DFT results

compound  symmetry  theory  unit-cell volume (Z = 4) [Å³]
monoclinic SnPbO3  No. 12  N12  299.0